formula	space group	functional	result
NaCl-type MgTe	-	r2SCAN	unit-cell volume 210.5 Å³; number of atoms in the cell 8
LiCuVO4 (lithium copper vanadium oxide)	Imma, no. 74	r2SCAN	unit-cell volume (Z = 4) 283.6 Å³
Rb3K2I5 (rubidium potassium iodide)	Immm, no. 71	SevenNet-l3i5+D3(BJ) (machine-learned potential)	unit-cell volume 901.5 Å³; number of formula units Z 2; volume per atom 45.08 Å³
CuAl3As2Se2	P-4m2, no. 115	r2SCAN	unit-cell volume (8 atoms) 177.8 Å³
BiRuO3	R3c	PBE	unit-cell volume (hexagonal axes) 370.4 Å³; number of atoms in the cell 30
D019 La3Al	-	r2SCAN+rVV10	unit-cell volume 242.8 Å³; number of atoms in the cell 8; volume per atom 30.35 Å³
Zn3HgS3Se	Amm2, no. 38	PBEsol	unit-cell volume 343.6 Å³; number of formula units Z 2
SnReF6 (tin rhenium fluoride)	R-3, no. 148	SevenNet-l3i5 (machine-learned potential)	unit-cell volume (hexagonal axes, 24 atoms) 425.7 Å³